Computed values

Q: What does PBEsol give for AgCuGa2O4 (P-6m2, hexagonal)?
A: The unit-cell volume is 91.49 Å³, the number of atoms in the cell is 8 and the volume per atom is 11.44 Å³.

Q: What does rev-vdW-DF2 give for SbTe (R-3m, rhombohedral)?
A: The unit-cell volume (hexagonal axes, Z = 18) is 1219 Å³ and the volume per atom is 33.85 Å³.

Q: What does PET-OMat-S (machine-learned potential) give for Au2CaGe2 (I4/mmm, tetragonal)?
A: The unit-cell volume (Z = 2) is 212.2 Å³.

Task: estimate the r2SCAN result for NbP (I41md, tetragonal).
Answer: unit-cell volume (Z = 4) 128.9 Å³

Q: What does r²SCAN+rVV10 give for WNa2O4 (Fd-3m, cubic)?
A: The unit-cell volume (56 atoms) is 737.7 Å³.

Q: What does r2SCAN give for Nb2Ba5O10 (Cmc21, orthorhombic)?
A: The unit-cell volume is 1166 Å³, the number of formula units Z is 4 and the volume per atom is 17.15 Å³.

Task: estimate the r2SCAN result for MoAgCs2Cl6 (Fm-3m, cubic).
Answer: unit-cell volume 1122 Å³ and number of formula units Z 4

Task: estimate the revPBE result for half-Heusler MnNiSb (F-43m).
Answer: unit-cell volume (Z = 4) 211.0 Å³

Q: What does PBE+D3(BJ) give for NbS2Cl2 (C2/m, monoclinic)?
A: The unit-cell volume is 423.8 Å³, the number of formula units Z is 4 and the volume per atom is 21.19 Å³.

Task: estimate the LDA result for SnAlZnSc (Pmmm, orthorhombic).
Answer: unit-cell volume 70.69 Å³, number of atoms in the cell 4 and volume per atom 17.67 Å³

Q: What does r2SCAN give for ZnAuPdSc (F-43m, cubic)?
A: The unit-cell volume is 264.6 Å³, the number of atoms in the cell is 16 and the volume per atom is 16.54 Å³.

Task: estimate the PBEsol result for Mg2CdZn2Te5 (Imm2).
Answer: unit-cell volume (20 atoms) 625.8 Å³